Simulation summary

| formula | space group | theory | average electron effective mass [m0] |
|---|---|---|---|
| C₁₀H₈N₂O₈ | #14 | r2SCAN+rVV10 | 1.60 |